Computed values

Q: What does PET-OMAD-S (machine-learned potential) give for V3W [Fm-3m]?
A: The unit-cell volume is 217.8 Å³ and the number of atoms in the cell is 16.

Q: What does GGA-PBEsol give for C3Hf2Ti [I4/mmm]?
A: The unit-cell volume is 138.3 Å³ and the number of atoms in the cell is 12.

Q: What does r²SCAN give for AgMnPd14S16 [C2]?
A: The unit-cell volume (64 atoms) is 1136 Å³ and the volume per atom is 17.75 Å³.

Q: What does PET-OMat-S (machine-learned potential) give for Bi2AsS [R-3m]?
A: The unit-cell volume (hexagonal axes, 12 atoms) is 321.8 Å³.

Q: What does r2SCAN+rVV10 give for As2La6PSb3 [C2/m]?
A: The unit-cell volume is 761.0 Å³ and the number of atoms in the cell is 24.

Q: What does GGA-PBEsol give for TaNbNi [Cmmm]?
A: The unit-cell volume (Z = 4) is 181.2 Å³ and the volume per atom is 15.10 Å³.

Q: What does r²SCAN give for Al2Sn4Sr3 [C2/m]?
A: The unit-cell volume (Z = 2) is 534.7 Å³.

Q: What does MACE-MPA-0+D3(BJ) (machine-learned potential) give for Br4Cu2Zn [I-42m]?
A: The unit-cell volume is 346.4 Å³, the number of atoms in the cell is 14 and the volume per atom is 24.74 Å³.

Task: estimate the GGA-PBEsol result for Li4LaSb3O8 [I4mm].
Answer: unit-cell volume 426.0 Å³, number of formula units Z 2 and volume per atom 13.31 Å³

Task: estimate the MACE-MPA-0 (machine-learned potential) result for AsFe3 [Pm-3m].
Answer: unit-cell volume (4 atoms) 48.60 Å³

Task: estimate the r²SCAN result for AuHf4S8 [F-43m].
Answer: unit-cell volume (Z = 4) 1158 Å³

Task: estimate the GGA-PBEsol result for BaP [P-62m].
Answer: unit-cell volume (12 atoms) 384.7 Å³